DFT results

+0.1%-strained InY[Ir(CN)6]2; PBE-D4; bulk modulus of elasticity: 32.7 GPa; binding energy of H2O: 36.2 kJ/mol; mass density (ρ): 2.35 g/cc
TON-type SiGeO4 with 10 CF2 bridges; PBE-D4; bulk modulus of elasticity: 30.3 GPa; static relative permittivity: 4.40; binding energy of H2O: 22.9 kJ/mol